At the r2SCAN+U level, monoclinic Cs2PuBr4Cl2 (space group C2/m) shows a band centre from the valence band top (filled shells, Br 4p) of -1.02 eV, an electrons per atom (filled shells, Cl 3p) of 5.4 and a band centre from the valence band top (filled shells, Cl 3p) of -1.57 eV.
At the r2SCAN meta-GGA level, monoclinic Ra2GdAg5S6 (space group C2/m) shows a band centre from the valence band top (filled shells, S 3p) of -2.58 eV.
At the r2SCAN+rVV10 level, BaBi2SnS6 (space group R3) shows a band centre from the valence band top (filled shells, Sn 5s) of -8.16 eV, an electrons per atom (filled shells, Sn 5p) of 1.9, an electrons per atom (filled shells, S 3p) of 4.8 and a band centre from the valence band top (filled shells, S 3p) of -2.28 eV.
At the r2SCAN+rVV10 level, FrCuThTe3 (space group Cmcm) shows a band centre from the valence band top (filled shells, Te 5s) of -10.54 eV, an electrons per atom (filled shells, Te 5p) of 4.6 and a band centre from the valence band top (filled shells, Te 5p) of -2.07 eV.
According to r2SCAN+rVV10, NpI2Cl5 (space group P-1) has a band centre from the valence band top (filled shells, Cl 3p) of -2.32 eV.
At the r2SCAN+rVV10 level, orthorhombic Ga4HCl6 (space group Pmn21) shows a band centre from the valence band top (filled shells, Cl 3p) of -2.44 eV.
According to r2SCAN+rVV10, monoclinic K5TlBr6 (space group C2/m) has a band centre from the valence band top (filled shells, Br 4p) of -1.25 eV.
According to r2SCAN+rVV10, trigonal ordered Rb0.5Na0.5InI4 (space group P-3) has a band centre from the valence band top (filled shells, I 5p) of -1.16 eV.
According to r2SCAN meta-GGA, LiCdPaS4 (space group Imma) has a band centre from the valence band top (filled shells, S 3p) of -1.86 eV.
According to r2SCAN+rVV10, YAg5Te4 (space group Immm) has a band centre from the valence band top (filled shells, Te 5p) of -3.28 eV.
At the r2SCAN+rVV10 level, monoclinic Cs3Ba2UTe6 (space group C2/m) shows a band centre from the valence band top (filled shells, U 5f) of -0.50 eV, an electrons per atom (filled shells, Te 5s) of 1.8, a band centre from the valence band top (filled shells, Te 5s) of -9.54 eV, an electrons per atom (filled shells, Te 5p) of 4.9 and a band centre from the valence band top (filled shells, Te 5p) of -1.01 eV.
At the r2SCAN meta-GGA level, hexagonal YZn3As3 (space group P63/mmc) shows a band centre from the valence band top (filled shells, As 4p) of -3.12 eV.
According to r2SCAN+rVV10, Ba2GeTe3 (space group C2/c) has a band centre from the valence band top (filled shells, Te 5s) of -9.86 eV, an electrons per atom (filled shells, Te 5p) of 5.0 and a band centre from the valence band top (filled shells, Te 5p) of -1.30 eV.
At the r2SCAN+rVV10 level, monoclinic LiTlTiTe3 (space group P21/m) shows a band centre from the valence band top (filled shells, Te 5s) of -11.03 eV, an electrons per atom (filled shells, Te 5p) of 4.6 and a band centre from the valence band top (filled shells, Te 5p) of -2.54 eV.
At the r2SCAN+rVV10 level, trigonal ordered GaSe0.5S0.5 (space group P-3m1) shows a band centre from the valence band top (filled shells, S 3p) of -3.54 eV.
According to r2SCAN meta-GGA, CeCu2P2 (space group P-3m1) has a band centre from the valence band top (filled shells, P 3p) of -3.14 eV.
According to r2SCAN+rVV10, monoclinic CsAcMgS3 (space group P21/m) has a band centre from the valence band top (filled shells, S 3p) of -1.13 eV.
According to r2SCAN+rVV10, rhombohedral Na3Tl3HgCl8 (space group R-3m) has a band centre from the valence band top (filled shells, Cl 3p) of -1.80 eV.
According to r2SCAN+rVV10, monoclinic BaPb2CdBr8 (space group P2/m) has a band centre from the valence band top (filled shells, Cd 4d) of -7.53 eV, an electrons per atom (filled shells, Br 4p) of 5.6 and a band centre from the valence band top (filled shells, Br 4p) of -1.63 eV.
At the r2SCAN+rVV10 level, rhombohedral Rb3USb3Se8 (space group R-3m) shows a band centre from the valence band top (filled shells, Sb 5s) of -8.29 eV, an electrons per atom (filled shells, Sb 5p) of 2.3, an electrons per atom (filled shells, Se 4p) of 4.7 and a band centre from the valence band top (filled shells, Se 4p) of -2.50 eV.
At the r2SCAN+rVV10 level, orthorhombic Rb2TlAgCl4 (space group Cmcm) shows a band centre from the valence band top (filled shells, Ag 4d) of -1.65 eV, an electrons per atom (filled shells, Cl 3p) of 5.7 and a band centre from the valence band top (filled shells, Cl 3p) of -1.44 eV.
At the r2SCAN meta-GGA level, triclinic La5C2Cl9 (space group P-1) shows a band centre from the valence band top (filled shells, Cl 3p) of -4.46 eV.
According to r2SCAN+rVV10, trigonal RbAgAl2I8 (space group P-3) has a band centre from the valence band top (filled shells, I 5p) of -1.72 eV.
At the r2SCAN+rVV10 level, monoclinic CdGeI4 (space group C2/m) shows a band centre from the valence band top (filled shells, I 5p) of -1.99 eV.
According to r2SCAN+rVV10, monoclinic K3BAs2 (space group C2/c) has a band centre from the valence band top (filled shells, As 4p) of -1.64 eV.
At the r2SCAN+rVV10 level, trigonal RbInGa2Br8 (space group P-3) shows a band centre from the valence band top (filled shells, Ga 4s) of -7.86 eV, an electrons per atom (filled shells, Ga 4p) of 1.6, an electrons per atom (filled shells, Br 4p) of 5.3 and a band centre from the valence band top (filled shells, Br 4p) of -2.22 eV.
At the r2SCAN+rVV10 level, monoclinic Ag2In2GeSe6 (space group Cc) shows a band centre from the valence band top (filled shells, Ge 4s) of -9.79 eV, an electrons per atom (filled shells, Ge 4p) of 2.3, an electrons per atom (filled shells, Se 4p) of 4.5 and a band centre from the valence band top (filled shells, Se 4p) of -2.62 eV.
According to r2SCAN+rVV10, monoclinic RbCuZrTe3 (space group P21/m) has a band centre from the valence band top (filled shells, Te 5s) of -11.32 eV, an electrons per atom (filled shells, Te 5p) of 4.7 and a band centre from the valence band top (filled shells, Te 5p) of -2.87 eV.
According to r2SCAN+rVV10, triclinic Rb6InP3 (space group P1) has a band centre from the valence band top (filled shells, P 3p) of -0.66 eV.
According to r2SCAN+rVV10, Bi4Po3Se3 (space group Cm) has a band centre from the valence band top (filled shells, Se 4p) of -2.65 eV.
According to r2SCAN meta-GGA, monoclinic Rb2Gd4Ag4S9 (space group C2/m) has a band centre from the valence band top (filled shells, Gd 4f) of -4.73 eV, an electrons per atom (filled shells, S 3p) of 4.9 and a band centre from the valence band top (filled shells, S 3p) of -2.42 eV.
According to r2SCAN+U, trigonal KMgPuCl6 (space group P-31c) has a band centre from the valence band top (filled shells, Cl 3p) of -2.77 eV.